Sr2Sn (Fm-3m), start: r²SCAN | G0W0@r2SCAN | minimum over k of E_c(k) − E_v(k) in r2SCAN-based G0W0: 1.18 eV | difference between the direct and fundamental band gaps (G0W0 from r2SCAN): 0.00 eV